DFT results

optB88-vdW gives Sc$_{2}$GaB$_{3}$N$_{6}$ [Cm, monoclinic] a unit cell volume (24 atoms) of 247.3 Å³ and a volume per atom of 10.30 Å³.

DFT-r2SCAN predicts that Pt$_{2}$Ni$_{2}$GeSi [P4mm, tetragonal] has a unit cell volume of 78.66 Å³ and a number of atoms in the cell of 6.

DFT-r2SCAN predicts that TiFePd$_{6}$ [P4/mmm, tetragonal] has a conventional cell volume (Z = 1) of 116.7 Å³.

DFT-r2SCAN gives Sc2Ti3Sn4 [P21/c] a unit cell volume of 380.5 Å³ and a number of formula units Z of 2.

DFT-PBE gives B2 IrAl [Pm-3m] a unit cell volume of 27.43 Å³ and a number of atoms in the cell of 2.

DFT-r2SCAN gives TiRu [Pnma, orthorhombic] a conventional cell volume of 118.9 Å³, a number of formula units Z of 4 and a volume per atom of 14.86 Å³.

DFT-r2SCAN predicts that Hf$_{4}$TlGaPbN$_{2}$ [P3m1, trigonal] has a volume of the conventional unit cell (9 atoms) of 159.8 Å³.

DFT-r2SCAN predicts that Pt$_{2}$PdSi [Imma, orthorhombic] has a unit cell volume of 236.2 Å³, a number of atoms in the cell of 16 and a volume per atom of 14.76 Å³.